Simulation summary

1. ScAl2N3 (P3m1), on the lattice of GaAl2N3: PBEsol orientationally averaged effective hole mass (harmonic average) 1.584 m_e